Simulation summary

Formula; Space group; Theory; Result
Na2InBi5; I4/mmm, tetragonal; DFT-r2SCAN; "ratio of the second-greatest to the greatest of the three principal plasma energies 1; share of sunlight that a flat surface absorbs 20 %; transmittance of daylight through a film 10 nm thick 21 %; plasmonic quality −ε1/ε2 at 532 nm 1.26; reflectance at 532 nm 76 %; contrast of the reflectance between polarisations at 532 nm 13 points"
TiTa2Mo; F-43m; DFT-r2SCAN; "ratio of the second-greatest to the greatest of the three principal plasma energies 1; share of sunlight that a flat surface absorbs 33 %; transmittance of daylight through a film 200 nm thick 0.00 %; plasmonic quality −ε1/ε2 at 555 nm 0.00; reflectance at 555 nm 45 %; contrast of the reflectance between polarisations at 555 nm 0 points"
ZnAl2; P4/nmm, tetragonal; r2SCAN+rVV10; "ratio of the second-greatest to the greatest of the three principal plasma energies 1; share of sunlight that a flat surface absorbs 12 %; transmittance of daylight through a film 10 nm thick 7 %; plasmonic quality −ε1/ε2 at 633 nm 0.80; reflectance at 633 nm 79 %; contrast of the reflectance between polarisations at 633 nm 4 points"
TmPd2Si; Pnma; DFT-r2SCAN; "ratio of the second-greatest to the greatest of the three principal plasma energies 0.74; share of sunlight that a flat surface absorbs 47 %; transmittance of daylight through a film 10 nm thick 24 %; plasmonic quality −ε1/ε2 at 633 nm 0.00; reflectance at 633 nm 52 %; contrast of the reflectance between polarisations at 633 nm 9 points"
Li4Pd3; R-3m, rhombohedral; DFT-r2SCAN; "ratio of the second-greatest to the greatest of the three principal plasma energies 0.85; share of sunlight that a flat surface absorbs 34 %; plasmonic quality −ε1/ε2 at 1064 nm 1.03; reflectance at 1064 nm 78 %; contrast of the reflectance between polarisations at 1064 nm 7 points"
Ba4Zn3Ga5; P-6m2, hexagonal; DFT-r2SCAN; "ratio of the second-greatest to the greatest of the three principal plasma energies 1; share of sunlight that a flat surface absorbs 47 %; transmittance of daylight through a film 10 nm thick 50 %; plasmonic quality −ε1/ε2 at 633 nm 0.67; reflectance at 633 nm 57 %; contrast of the reflectance between polarisations at 633 nm 34 points"
V7W; R-3m, rhombohedral; DFT-r2SCAN; "ratio of the second-greatest to the greatest of the three principal plasma energies 0.99; share of sunlight that a flat surface absorbs 36 %; transmittance of daylight through a film 10 nm thick 19 %; plasmonic quality −ε1/ε2 at 633 nm 0.00; reflectance at 633 nm 53 %; contrast of the reflectance between polarisations at 633 nm 0 points"
MgCu5Cd4; P4/m, tetragonal; DFT-r2SCAN; "ratio of the second-greatest to the greatest of the three principal plasma energies 1; share of sunlight that a flat surface absorbs 21 %; transmittance of daylight through a film 10 nm thick 40 %; plasmonic quality −ε1/ε2 at 633 nm 1.66; reflectance at 633 nm 72 %; contrast of the reflectance between polarisations at 633 nm 15 points"
Mg4Ni; I4/m, tetragonal; r2SCAN+rVV10; "ratio of the second-greatest to the greatest of the three principal plasma energies 1; share of sunlight that a flat surface absorbs 28 %; transmittance of daylight through a film 10 nm thick 14 %; plasmonic quality −ε1/ε2 at 633 nm 0.29; reflectance at 633 nm 67 %; contrast of the reflectance between polarisations at 633 nm 4 points"
Sc4Bi3Se; Cmmm, orthorhombic; DFT-r2SCAN; "ratio of the second-greatest to the greatest of the three principal plasma energies 0.97; share of sunlight that a flat surface absorbs 57 %; transmittance of daylight through a film 10 nm thick 31 %; plasmonic quality −ε1/ε2 at 633 nm 0.00; reflectance at 633 nm 41 %; contrast of the reflectance between polarisations at 633 nm 1 points"